formula, symmetry, method, result, measured
ScHfPd2, P4/mmm, r²SCAN, shear modulus G 35.2 GPa; E 97.5 GPa; transverse contraction ratio 0.38; density 10 g/cm^3; bulk modulus 141 GPa; universal anisotropy index A^U 0.46, -
ZrPt2In7, I4/mmm, r²SCAN, shear modulus G 37.5 GPa; E 99.6 GPa; transverse contraction ratio 0.33; density 9.69 g/cm^3; bulk modulus 97.0 GPa; universal anisotropy index A^U 0.05, -
La3Mo4O16F, P-1, r²SCAN, shear modulus G 26.8 GPa; E 70.5 GPa; transverse contraction ratio 0.32; density 4.80 g/cm^3; bulk modulus 63.5 GPa; universal anisotropy index A^U 1.2, -
Y3Mg3PdCuAg, P-6, r²SCAN, shear modulus G 21.7 GPa; E 58.6 GPa; transverse contraction ratio 0.35; density 5.14 g/cm^3; bulk modulus 65.5 GPa; universal anisotropy index A^U 1.4, -
Ba2Ga5Sn3, C2/c, r²SCAN, shear modulus G 15.2 GPa; E 41.3 GPa; transverse contraction ratio 0.36; density 6.23 g/cm^3; bulk modulus 47.3 GPa; universal anisotropy index A^U 14, -
Ta2RhIrSn2, Pm, r²SCAN, shear modulus G 79.8 GPa; E 210 GPa; transverse contraction ratio 0.31; density 12.6 g/cm^3; bulk modulus 189 GPa; universal anisotropy index A^U 0.04, -
TiIrCuZn, I-4m2, r²SCAN, shear modulus G 59.0 GPa; E 161 GPa; transverse contraction ratio 0.36; density 11.2 g/cm^3; bulk modulus 189 GPa; universal anisotropy index A^U 2.1, -
Ca6Zn2O, P21/c, r²SCAN, shear modulus G 13.1 GPa; E 34.0 GPa; transverse contraction ratio 0.30; density 2.61 g/cm^3; bulk modulus 26.3 GPa; universal anisotropy index A^U 1.5, -
La2CuScTe5, Cmc21, r2SCAN+rVV10, shear modulus G 30.5 GPa; E 77.7 GPa; transverse contraction ratio 0.27; density 6.52 g/cm^3; bulk modulus 56.9 GPa; universal anisotropy index A^U 0.13, -
ZnIn4P4S, R3m, r2SCAN+rVV10, shear modulus G 32.7 GPa; E 84.9 GPa; transverse contraction ratio 0.30; density 4.63 g/cm^3; bulk modulus 70.4 GPa; universal anisotropy index A^U 0.71, -
Y31RuAg32, Im-3m, r²SCAN, shear modulus G 25 GPa; E 67 GPa, -
Ca3Al2Si3O12, Ia-3d, r²SCAN, shear modulus G 109 GPa; E 269 GPa; transverse contraction ratio 0.24; density 3.60 g/cm^3; bulk modulus 171 GPa; universal anisotropy index A^U 0.01, "shear modulus 104 GPa (garnet), Poisson's ratio 0.24 (grossular, isotropic mean value for mineral), density 3.595 g/cm³ (grossularite, 298 K), bulk modulus 168 GPa (grossular garnet, adiabatic)"